Computed values

| Crystal | Space group | Functional | Result |
|---|---|---|---|
| FrMnBr3 | #194 | r2SCAN+U+rVV10 | energy above the ground-state hull 0.0 meV atom⁻¹; crystallographic density Dx 5.22 g/cm³; ΔEf with SOC -1.619 eV/atom |
| LiZrRhSn | #216 | DFT-LDA | lowest optical-branch frequency at the BZ center (negative for an imaginary mode) 175.0 cm-1 |